Computed values

With r²SCAN, we obtain for RhCoTi2 in P4/mmm, No. 123 a magnetic moment per atom of 0.00 μB/atom.
With r²SCAN, we obtain for Ca2Sr2As2O in I4/mmm, No. 139 a mass density of 4.07 g/cm³, an energy above the convex hull of competing phases of -78 meV per atom and an E_coh of 4.32 eV per atom.
Calculations on Hf8C2N3 in C2/m with r²SCAN yield an absorption cross section per particle volume (C_abs/V) for a small sphere immersed in water, 400 to 700 nm of 17 μm²/μm³ and an absorption cross section per particle volume (C_abs/V) for a small sphere immersed in water, 700 to 1350 nm of 6.5 μm²/μm³.
With PET-OMat-S (machine-learned potential), we obtain for BiCe2Li6As3 in Cm, No. 8 a G_Hill of 35.01 GPa, a modulus of elasticity (Hill average) of 83.15 GPa, a max. Γ phonon freq. (computed cell) of 429.7 cm-1, an energy relative to the composition-weighted average of Li3CeAs2 and Li3CeBi2 in their P-3m1 forms of 22.58 meV per atom, an isotropic Poisson ratio (VRH) of 0.187 and a polycrystalline longitudinal elastic wave velocity v_l of 4.162 km s⁻¹.